Calculated properties

When trigonal GaAl<sub>5</sub>P<sub>3</sub>As<sub>3</sub> (space group #156) is calculated with r2SCAN (remark: without LO-TO splitting), the highest Γ-point phonon frequency is 459 cm^-1.
We ran PBEsol on tetragonal ordered In<sub>0.6</sub>Al<sub>0.4</sub>N (space group #119) (remark: without LO-TO splitting) and found that its highest Γ-point phonon frequency is 684 cm^-1.
We ran PBEsol on hexagonal ZrCo<sub>3</sub>Si<sub>2</sub> (space group #191) (remark: without LO-TO splitting) and found that its highest Γ-point phonon frequency is 495 cm^-1.
When tetragonal Fe<sub>2</sub>RuAl<sub>3</sub> (space group #123) is calculated with PET-OMat-S (machine-learned potential) (remark: without LO-TO splitting), the highest Γ-point phonon frequency is 336 cm^-1.
When trigonal Mg<sub>6</sub>Ni<sub>2</sub>Ag (space group #164) is calculated with PBEsol (remark: without LO-TO splitting), the highest Γ-point phonon frequency is 321 cm^-1.
We ran r2SCAN+D3(BJ)-ATM on rhombohedral Ca<sub>4</sub>P<sub>2</sub>ClI (space group #166) (remark: without LO-TO splitting) and found that its highest Γ-point phonon frequency is 323 cm^-1.
When NiC4N6 (space group P42/mnm) is calculated with r2SCAN (remark: without LO-TO splitting), the highest Γ-point phonon frequency is 2348 cm^-1.
When Sr2BaAl (space group P4mm) (on the lattice of Sr2CaAl) is calculated with HSE06 (remark: without LO-TO splitting), the highest Γ-point phonon frequency is 195 cm^-1.